Computed values

formula  symmetry  theory  photodiode 3 dB bandwidth [GHz]  η × f_3dB [GHz]  saturation current density J_sat [A/cm²]  quantum efficiency η at λ = 248 nm [%]
BaYCuSe3  Cmcm, orthorhombic  a photodiode's simulation (drift-diffusion, with HSE06's gap and AMSET on r²SCAN's bands)  1.38  1.38  114.8  100